r²SCAN+rVV10 with HSE06 band edges run on barium tritelluride (BaTe3) (space group P-42_1m, #113), vacancy on the barium sublattice (VBa), optimal growth conditions for forming the defect finished: E_form (EF at midgap) = 0.87 eV
r²SCAN+rVV10 with HSE06 band edges run on AgCuCdSiTe4 (space group I-4), In on Cd's site, in the growth that favours it most finished: E_form (EF at midgap) = 0.69 eV
r²SCAN with HSE06 band edges run on sodium cadmium arsenide NaCdAs (space group Pnma, #62), substitutional lithium impurity at the cadmium site (LiCd), optimal growth conditions for forming the defect finished: E_form (EF at midgap) = 0.05 eV
r²SCAN with HSE06 band edges run on tin tungsten oxide Sn5W8O22 (space group P6_3/m, #176), substitutional fluorine impurity at the oxygen site (FO), Wyckoff site 2a, (x, y, z) = (0, 0, 0.25), atomic chemical potentials minimizing the defect formation energy (remark: further charges may be stable) finished: E_form (EF at midgap) = -0.19 eV
r²SCAN with HSE06 band edges run on Ga2SiS (space group I-42d, #122), antisite silicon on the sulfur sublattice (SiS), optimal growth conditions for forming the defect finished: E_form (EF at midgap) = 0.97 eV
r²SCAN+rVV10 with HSE06 band edges run on ordered SnTe0.5S1.5 (space group C2/m, #12), substitutional fluorine impurity at the tellurium site (FTe), optimal growth conditions for forming the defect (remark: further charges may be stable) finished: E_form (EF at midgap) = 0.01 eV
r²SCAN+rVV10 with HSE06 band edges run on lanthanum copper gallium selenide La2CuGaSe5 (space group Cmc2_1, #36), substitutional magnesium impurity at the copper site (MgCu), optimal growth conditions for forming the defect (remark: further charges may be stable) finished: E_form (EF at midgap) = -0.27 eV
r²SCAN+rVV10 with HSE06 band edges run on HgGa4As4Se (space group R3m, #160), substitutional silicon impurity at the gallium site (SiGa), Wyckoff site 3a, (x, y, z) = (0, 0, 0.4), atomic chemical potentials minimizing the defect formation energy finished: E_form (EF at midgap) = 0.25 eV